Calculated properties

| compound | space group | case | theory | S_vib (1200 K, SCPH, MLIP) [J/(mol K)] | lowest temperature of dynamical stability from SCPH with an MLIP [K] | anharmonicity measure σ^A at 1200 K without zero-point motion (SCPH, machine-learned potential) |
|---|---|---|---|---|---|---|
| CrB-type ZrAl | Cmcm | temperature: 1200 | PET-OMAD, anharmonic (SCPH), on a structure that the potential relaxed and DFT didn't | 124.6 | 0.0 | 0.32 |